Computed values

According to r²SCAN+rVV10, CaInBi (Cmcm) has a stiffness matrix element C44 of 17.5 GPa, a stiffness matrix element C55 of 22.0 GPa and a stiffness matrix element C66 of 22.3 GPa.
According to DFT (r2SCAN), Mg5Pd4Sc (P4/mmm) has a stiffness matrix element C11 of 104 GPa, a stiffness matrix element C12 of 83.5 GPa, a stiffness matrix element C13 of 68.8 GPa, a stiffness matrix element C33 of 101 GPa, a stiffness matrix element C44 of 55.2 GPa and a stiffness matrix element C66 of 54.9 GPa.
At the r²SCAN+rVV10 level, As3La4P (Cmmm) shows a stiffness matrix element C11 of 131 GPa, a stiffness matrix element C12 of 25.8 GPa, a stiffness matrix element C13 of 63.5 GPa, a stiffness matrix element C22 of 170 GPa, a stiffness matrix element C23 of 25.8 GPa and a stiffness matrix element C33 of 130 GPa.
At the DFT (r2SCAN) level, Pd3Zn5 (Cmmm) shows a stiffness matrix element C11 of 180 GPa, a stiffness matrix element C12 of 133 GPa, a stiffness matrix element C13 of 112 GPa, a stiffness matrix element C22 of 178 GPa, a stiffness matrix element C23 of 119 GPa and a stiffness matrix element C33 of 187 GPa.
According to DFT (r2SCAN), AuSnTi6 (Pm-3) has a stiffness matrix element C11 of 245 GPa, a stiffness matrix element C12 of 71.5 GPa and a stiffness matrix element C44 of 68.8 GPa.
According to DFT (r2SCAN), BaCa2CoLa (P4/mmm) has a stiffness matrix element C11 of 46.8 GPa, a stiffness matrix element C12 of 1.7 GPa, a stiffness matrix element C13 of 14.1 GPa, a stiffness matrix element C33 of 49.6 GPa, a stiffness matrix element C44 of 18.7 GPa and a stiffness matrix element C66 of 9.6 GPa.
At the DFT (r2SCAN) level, AlDyNi (P-62m) shows a stiffness matrix element C11 of 133 GPa, a stiffness matrix element C12 of 57.6 GPa, a stiffness matrix element C13 of 103 GPa, a stiffness matrix element C33 of 112 GPa and a stiffness matrix element C44 of 59.2 GPa.
According to DFT (r2SCAN), Ca2Ga2Pt (C2/m) has a stiffness matrix element C46 of 8.0 GPa.
According to DFT (r2SCAN), CaMg4Au (Pmma) has a stiffness matrix element C44 of 34.9 GPa, a stiffness matrix element C55 of 23.9 GPa and a stiffness matrix element C66 of 42.4 GPa.
At the r²SCAN+U level, HKO7Se2V (P21/m) shows a stiffness matrix element C11 of 32.2 GPa, a stiffness matrix element C12 of 28.2 GPa, a stiffness matrix element C13 of 25.0 GPa, a stiffness matrix element C22 of 144 GPa, a stiffness matrix element C23 of 26.4 GPa and a stiffness matrix element C33 of 86.9 GPa.
According to DFT (r2SCAN), Zr2Fe5B4 (Fmmm) has a stiffness matrix element C11 of 379 GPa, a stiffness matrix element C12 of 132 GPa, a stiffness matrix element C13 of 115 GPa, a stiffness matrix element C22 of 202 GPa, a stiffness matrix element C23 of 179 GPa and a stiffness matrix element C33 of 299 GPa.
At the DFT (r2SCAN) level, PdSi3Sr (I4mm) shows a stiffness matrix element C11 of 140 GPa, a stiffness matrix element C12 of 65.2 GPa, a stiffness matrix element C13 of 69.4 GPa, a stiffness matrix element C33 of 153 GPa, a stiffness matrix element C44 of 60.0 GPa and a stiffness matrix element C66 of 43.1 GPa.
At the r²SCAN+rVV10 level, C20H13ClS (P-1) shows a stiffness matrix element C11 of 13.7 GPa, a stiffness matrix element C12 of 10.0 GPa, a stiffness matrix element C13 of 7.9 GPa, a stiffness matrix element C22 of 15.3 GPa, a stiffness matrix element C23 of 7.3 GPa and a stiffness matrix element C33 of 21.8 GPa.
According to DFT (r2SCAN), Pd4ScY3 (Pmmm) has a stiffness matrix element C44 of 42.0 GPa, a stiffness matrix element C55 of 30.6 GPa and a stiffness matrix element C66 of 33.9 GPa.
According to DFT (r2SCAN), F3ISn2 (C2221) has a stiffness matrix element C44 of 9.7 GPa, a stiffness matrix element C55 of 13.2 GPa and a stiffness matrix element C66 of 9.5 GPa.
At the DFT (r2SCAN) level, Bi6O16TiV2 (C2) shows a stiffness matrix element C44 of 35.7 GPa, a stiffness matrix element C55 of 41.2 GPa, a stiffness matrix element C66 of 14.9 GPa, a stiffness matrix element C15 of -11.9 GPa, a stiffness matrix element C25 of -3.3 GPa and a stiffness matrix element C35 of -7.5 GPa.
According to r²SCAN+U, As2Fe2H2O10Zn (P21/c) has a stiffness matrix element C46 of -4.0 GPa.
According to DFT (r2SCAN), Al3Ba2Ca3Ge4 (P-62m) has a stiffness matrix element C11 of 73.6 GPa, a stiffness matrix element C12 of 36.0 GPa, a stiffness matrix element C13 of 15.4 GPa, a stiffness matrix element C33 of 110 GPa and a stiffness matrix element C44 of 25.3 GPa.
At the DFT (r2SCAN) level, B6Co21Ge2 (Fm-3m) shows a stiffness matrix element C11 of 322 GPa, a stiffness matrix element C12 of 198 GPa and a stiffness matrix element C44 of 111 GPa.
At the r²SCAN+rVV10 level, AsLa4PS2 (P2/m) shows a stiffness matrix element C46 of 23.9 GPa.
According to DFT (r2SCAN), Al10LaPd2 (Fmmm) has a stiffness matrix element C11 of 176 GPa, a stiffness matrix element C12 of 57.5 GPa, a stiffness matrix element C13 of 63.5 GPa, a stiffness matrix element C22 of 199 GPa, a stiffness matrix element C23 of 73.5 GPa and a stiffness matrix element C33 of 140 GPa.
According to r²SCAN+U, CaMg30NiO32 (P4/mmm) has a stiffness matrix element C11 of 308 GPa, a stiffness matrix element C12 of 93.7 GPa, a stiffness matrix element C13 of 94.7 GPa, a stiffness matrix element C33 of 308 GPa, a stiffness matrix element C44 of 149 GPa and a stiffness matrix element C66 of 148 GPa.
At the r²SCAN+rVV10 level, SrRe2O8 (P-3m1) shows a stiffness matrix element C11 of 74.7 GPa, a stiffness matrix element C12 of 24.7 GPa, a stiffness matrix element C13 of 18.9 GPa, a stiffness matrix element C33 of 24.3 GPa, a stiffness matrix element C44 of 20.6 GPa and a stiffness matrix element C14 of -22.1 GPa.
According to DFT (r2SCAN), BaPt2Sn2 (P21/m) has a stiffness matrix element C11 of 140 GPa, a stiffness matrix element C13 of 70.9 GPa, a stiffness matrix element C23 of 71.8 GPa and a stiffness matrix element C33 of 120 GPa.
According to DFT (r2SCAN), CaGa4LaRh2 (Amm2) has a stiffness matrix element C44 of 15.4 GPa, a stiffness matrix element C55 of 36.1 GPa and a stiffness matrix element C66 of 63.7 GPa.
According to DFT (r2SCAN), Hf2NbPd (P4/mmm) has a stiffness matrix element C11 of 180 GPa, a stiffness matrix element C12 of 160 GPa, a stiffness matrix element C13 of 116 GPa, a stiffness matrix element C33 of 192 GPa, a stiffness matrix element C44 of 66.3 GPa and a stiffness matrix element C66 of 68.4 GPa.
At the DFT (r2SCAN) level, CuLuO3 (Pnma) shows a stiffness matrix element C11 of 183 GPa, a stiffness matrix element C12 of 155 GPa, a stiffness matrix element C13 of 81.0 GPa, a stiffness matrix element C22 of 331 GPa, a stiffness matrix element C23 of 110 GPa and a stiffness matrix element C33 of 239 GPa.
At the DFT (r2SCAN) level, Ba2GaO6Ru (Fm-3m) shows a stiffness matrix element C11 of 254 GPa, a stiffness matrix element C12 of 124 GPa and a stiffness matrix element C44 of 116 GPa.
According to DFT (r2SCAN), AlCu2Zn (Pmm2) has a stiffness matrix element C44 of 47.5 GPa, a stiffness matrix element C55 of 73.3 GPa and a stiffness matrix element C66 of 87.2 GPa.
At the DFT (r2SCAN) level, N2SiTi4 (Cmcm) shows a stiffness matrix element C44 of 106 GPa, a stiffness matrix element C55 of 154 GPa and a stiffness matrix element C66 of 167 GPa.
At the r²SCAN+U level, CrLaMgO6Sn (Pc) shows a stiffness matrix element C11 of 298 GPa, a stiffness matrix element C12 of 137 GPa, a stiffness matrix element C13 of 115 GPa, a stiffness matrix element C22 of 316 GPa, a stiffness matrix element C23 of 108 GPa and a stiffness matrix element C33 of 286 GPa.
According to DFT (r2SCAN), La6PtRhRu2 (R3) has a stiffness matrix element C15 of -1.5 GPa.